Calculated properties

Within r²SCAN, IrCoTi2Y [I4mm] is found to have a mean atomic volume of 17.9 A^3/atom. Within r²SCAN+rVV10, Cs3BrCl2 [P-3m1] is found to have an in-plane (ab) hole effective mass of 12 m0. Within r²SCAN+rVV10, against HSE06's band edges, interstitial P in In2Te5(II) [C2/c] is found to have a donor CTL below the CB minimum of 0.71 eV, an E_A − E_V of 0.65 eV and a deepest defect energy level (above the VBM or below the CBM, whichever is closer) of 0.65 eV. Within r²SCAN, Sn6Co4Ca [I-42m] is found to have a reflectance at a wavelength of 450 nm of 50 %, a reflectance at a wavelength of 550 nm of 51 %, a reflectance at a wavelength of 633 nm of 51 % and a reflectance at a wavelength of 650 nm of 51 %. The (010) surface of MgBeCd2Te4 [Cm] (11.0 Å film) was studied in PET-OMat-S (machine-learned potential), where its surface formation energy equals 0.19 J/m². AlN [R3m] (-1.6% uniaxial strain along [0001]) was studied in r²SCAN, where its unit-cell edge length a equals 3.102 Å, its c-axis length equals 37.05 Å, its crystal density equals 3.307 g/cm³, its average nearest-neighbor distance equals 1.879 Å, its shortest N nearest-neighbour distance equals 1.871 Å and its first-shell N bond distance (max.) equals 1.888 Å. When unstrained AlN (phase not stated) is measured, the density is 3.26 g/cm³ (298 K, hexagonal). Within r²SCAN with HSE06 band edges, a strontium antisite on the barium site (Sr_Ba) in Sr2BaO3 [P-3m1] (optimal growth conditions for forming the defect) (remark: Its formation energy is below zero at every Fermi level, so either the crystal takes up this defect in bulk, or a competing phase that would limit it isn't listed) is found to have a defect formation energy of the 0 charge state for E_F at the valence band edge of -0.21 eV. A zirconium antisite on the strontium site (Zr_Sr) in ZrSrF6 [Cmme] was studied in r²SCAN with HSE06 band edges (remark: further charges may be stable), where its transition level ε(1+/2+) measured from the VBM equals 6.22 eV, its transition level ε(1+/2+) measured down from the CBM equals 2.50 eV, its transition level ε(0/1+) measured from the VBM equals 7.04 eV and its transition level ε(0/1+) measured down from the CBM equals 1.68 eV. Within r²SCAN, MnNi6Al [P4/mmm] is found to have a N_3d(E_F) of Mn in states/(eV·Mn atom) of 0.30, a N_3d(E_F) of Ni in states/(eV·Ni atom) of 0.50 and a N_3p(E_F) of Al in states/(eV·Al atom) of 0.17. Within r²SCAN, VTiN2 [P4/mmm] is found to have a Ti–N nearest-neighbor distance of 2.10 Å and a V–N nearest-neighbor distance of 2.10 Å. C11H17NO [C2] was studied in r²SCAN+rVV10, where its effective mass of electrons equals 7.30 m0. Within PBEsol+DMFT, MoMnSc2O6 [R3] is found to have a largest screened d-shell local moment in the paramagnetic phase of 4.771 μ_B and a highest instantaneous on-site magnetic moment of the d electrons of 4.795 μ_B. Within r²SCAN, Zn3Sc2Ca [P4/mmm] is found to have a shear modulus of 39.6 GPa, an E of 98.1 GPa, a lateral contraction ratio ν of 0.24, a crystal density of 4.48 g/cm³, a bulk modulus of elasticity of 62.9 GPa and an elastic anisotropy (universal index) of 0.99. Within r²SCAN+rVV10, amorphous Si74Al26 oxynitride with 68% N (remark: a learned potential made the glass) is found to have a mass per unit volume of 2.943 g/cm³, an E of 197.932 GPa, an average cation CN of 4.057, an average bond distance of 1.754 Å and a formation energy of -1.679 eV per atom. RuTeSe [P213] was studied in r²SCAN+rVV10, where its r2SCAN full-QHA average linear CTE at room temperature equals 7.6 ppm/K and its degree of cancellation of the positive thermal expansivity contribution by negative-γ phonon modes at room temperature (r2SCAN meta-GGA) equals 0.00 %. Within r²SCAN, a (010) slab of Sr2ZnPBi [P21/m] (film thickness 4.5 Å) is found to have a surface formation energy of 0.70 J/m².